| crystal | case | functional | remark | migration barrier in the (1 0 0) plane [eV] |
|---|---|---|---|---|
| monoclinic hafnia | silicon hopping between interstitial positions, q=+4 | r2SCAN | this method missed its lab check | 2.44 |